Computed values

Within DFT-HSE06, F at an interstitial site in melt-quenched amorphous HfSiO4 (mean across sites) (remark: this method missed its lab check; a learned potential made the glass; only 3 of 6 sites gave a value) is found to have an Et − EV, vertical transition 0 → -1 of 2.81 eV and an E_CBM − ε_vert(0→-1) of 3.17 eV. Fe replacing Zr in melt-quenched amorphous ZrO2 (mean across sites) was studied in DFT-HSE06 (remark: this method missed its lab check; a learned potential made the glass; only 3 of 6 sites gave a value), where its Et − EV, vertical transition -3 → -2 equals 3.96 eV and its E_CBM − ε_vert(-3→-2) equals 1.27 eV. Within DFT-HSE06, Sb replacing Al in melt-quenched amorphous Al2MgO4 (mean across sites) (remark: this method missed its lab check; a learned potential made the glass) is found to have an Et − EV, vertical transition +2 → +1 of 4.63 eV, an E_CBM − ε_vert(+2→+1) of 0.58 eV, an Et − EV, vertical transition +1 → +2 of 0.46 eV, an E_CBM − ε_vert(+1→+2) of 4.72 eV, an Et − EV, vertical transition +1 → 0 of 3.69 eV and an E_CBM − ε_vert(+1→0) of 1.48 eV. Mo replacing Si in melt-quenched amorphous Si2N2O (mean across sites) was studied in DFT-HSE06 (remark: this method missed its lab check in oxides; a learned potential made the glass), where its Et − EV, vertical transition 0 → -1 equals 4.29 eV, its E_CBM − ε_vert(0→-1) equals 0.40 eV, its Et − EV, vertical transition -1 → 0 equals 2.16 eV and its E_CBM − ε_vert(-1→0) equals 2.52 eV. Within DFT-HSE06, F at an interstitial site in melt-quenched amorphous Al2O3 (mean across sites) (remark: this method missed its lab check; a learned potential made the glass) is found to have an Et − EV, vertical transition 0 → -1 of 3.41 eV and an E_CBM − ε_vert(0→-1) of 2.08 eV. Within DFT-HSE06, Mo replacing Si in melt-quenched amorphous SiO2 (mean across sites) (remark: this method missed its lab check; a learned potential made the glass; HSE06 spreads holes too much in silica) is found to have an Et − EV, vertical transition +2 → +1 of 2.81 eV, an E_CBM − ε_vert(+2→+1) of 4.68 eV, an Et − EV, vertical transition +1 → +2 of -0.02 eV, an E_CBM − ε_vert(+1→+2) of 7.51 eV, an Et − EV, vertical transition +1 → 0 of 4.61 eV and an E_CBM − ε_vert(+1→0) of 2.88 eV. Fe at an interstitial site in melt-quenched amorphous HfO2 (mean across sites) was studied in DFT-HSE06 (remark: this method missed its lab check; a learned potential made the glass; only 1 of 5 sites gave a value), where its Et − EV, vertical transition +3 → +4 equals -0.80 eV, its E_CBM − ε_vert(+3→+4) equals 6.35 eV, its Et − EV, vertical transition +1 → 0 equals 5.14 eV and its E_CBM − ε_vert(+1→0) equals 0.58 eV. Within DFT-HSE06, C replacing O in melt-quenched amorphous La2Si2O7 (mean across sites) (remark: this method missed its lab check; a learned potential made the glass) is found to have an Et − EV, vertical transition +2 → +1 of 4.22 eV, an E_CBM − ε_vert(+2→+1) of 1.60 eV, an Et − EV, vertical transition +1 → +2 of 0.70 eV, an E_CBM − ε_vert(+1→+2) of 5.13 eV, an Et − EV, vertical transition +1 → 0 of 4.62 eV and an E_CBM − ε_vert(+1→0) of 1.21 eV.